compound  symmetry  theory  reflectivity at 450 nm [%]  reflectivity at 550 nm [%]  reflectivity at 633 nm [%]  reflectivity at 650 nm [%]
rhombohedral Al8HfY3  R3m  r2SCAN  58  63  61  60